Simulation summary

crystal & symmetry & theory & total magnetic moment [μB per formula unit] \\
\hline
Mn6GaGe & P-6m2 & DFT (r2SCAN) & 5.78 \\
SrMg8Cd7O16 & P-1 & r²SCANh & 0.00 \\